DFT results

Calculations on SnCd₅S₅Se (Cm, no. 8) with r²SCAN (remark: doubtful) yield a hole eff. mass (directional harmonic avg.) of 1.640 m_e.

Calculations on amorphous C81Si19 at 2.140 g/cm³ with r2SCAN+rVV10 (remark: a learned potential made the glass) yield a modulus of elasticity of 191 GPa, an average coordination number of 3.27, an average bond length d_avg of 1.651 angstrom, an energy of formation ΔEf of 0.550 eV atom⁻¹ and a pressure (p) of -3.8 GPa.